Simulation summary

Task: estimate the DFT (PBEsol) result for ScLiGa$_2$ (R-3m).
Answer: direction-averaged ρλ 17.12 10⁻¹⁶ Ω m², resistivity–mean free path product in the basal plane 18.95 10⁻¹⁶ Ω m², ρλ along the c-axis 14.35 10⁻¹⁶ Ω m², ν$_H$ 0.235, polycrystalline P-wave velocity 5.094 km/s and transverse elastic wave velocity in the polycrystal 2.996 km/s